trigonal Cs3GdSb2O6 (P-3m1), at 300 K by r²SCAN → κL,a 2.8 W m-1 K-1, lattice thermal conductivity along the b axis 2.8 W m-1 K-1, lattice thermal conductivity along [001] 1.0 W m-1 K-1
tetragonal LaOBr(001)/hexagonal WC(10-10) stack by r2SCAN+rVV10 (remark: this method missed its lab check) → total (electronic + ionic) dielectric constant of the film's bulk phase along the interface normal 11.1, bulk-crystal electronic permittivity of the film material in the film's out-of-plane direction 4.27
rock-salt AmSb by r2SCAN+rVV10 → density of states at the Fermi level with spin-orbit coupling 1.74 per eV per atom
rhombohedral Fr2KAl3F12 (R-3m) by r²SCAN → density-of-states mass of conduction electrons 0.46 m0, conduction-band effective DOS at room temperature 7.7e+18 per cm³, splitting between the lowest and second-lowest conduction bands 2.35 eV, hole eff. mass 15 m0, hole DOS effective mass 20 m0, effective density of states in the valence band at room temperature 2.3e+21 per cm³
tetragonal Hf2GeSiO8 (P-4m2), +1.5% biaxial strain in the (001) plane, other dimensions held by HSE06@PBE → calculated smallest direct gap 4.643 eV
triclinic C18H10S4 (P-1), at 6 GPa by rVV10 → directionally averaged hole effective mass (harmonic mean) 0.591 m0
cubic YPd4Au (F-43m) by r²SCAN → volume per atom 17.4 Å^3/atom
BaSr5Te6 (C2/m) by r2SCAN+rVV10 → formation energy per atom -2.05 eV/atom
orthorhombic CrAl (Pnma), cobalt-on-chromium substitution (next to 8 Al and 6 Cr), 1 in 16 by GGA-PBEsol (remark: doubtful) → cell parameter a 8.466 Å, b-axis lattice constant 4.141 Å, cell parameter along the c axis 5.792 Å, ⟨dNN⟩ (dopant site, 14-fold coordination) 2.711 Å, volume change per atom 0.638 %
Ag2Sn2Si3P6 (I-42m) by r²SCAN → net magnetic moment μ 0.00 μB/atom
monoclinic C11H13ClN2O2 (P21) by r2SCAN+rVV10 → H–O nearest-neighbor distance 1.00 Å, H–N nearest-neighbor distance 1.01 Å, C–H nearest-neighbor distance 1.08 Å, C–O nearest-neighbor distance 1.21 Å, C–N nearest-neighbor distance 1.37 Å, C–C nearest-neighbor distance 1.38 Å
trigonal Ca2GeSe3 (P-3m1) by GGA-PBEsol → single-crystal elastic constant C13 39.51 GPa, single-crystal elastic constant C33 92.91 GPa, single-crystal elastic constant C44 47.97 GPa, isotropic Poisson ratio (VRH) 0.236, longitudinal wave velocity of the polycrystalline aggregate 4.830 km/s, polycrystalline shear wave velocity 2.839 km/s
cubic NbRuCuSn (F-43m) by r²SCAN → effective mass of electrons 0.43 m0
trigonal SrZnVF6 (P312) by r2SCAN+U → energy above hull (E_hull) 32 meV per atom, ρ_calc 4.04 g/cm3
orthorhombic Ca3AsP (Pnma) by HSE → calculated minimum direct energy gap 1.87 eV
orthorhombic CoNi5Ga6 (Immm) by r²SCAN → Fermi-level density of states 0.37 per eV per atom